First-principles data

Compound  Space group  Functional  Theoretical absorption threshold measured from the band-gap energy [eV]  Absorption threshold for vertical transitions at α = 10 μm⁻¹ [eV]  α_dir(589 nm) [per μm]  Ideal solar cell efficiency η (thickness L = 0.5 μm, direct absorption) [%]
NaSr3TaS6  R-3c  r²SCAN shifted to the HSE06 gap  0.02  2.36  0.00  18.4
C28H22Ag2Cl2O8  P-1, No. 2  r²SCAN+rVV10 shifted to the HSE06 gap  0.00  2.65  0.00  6.8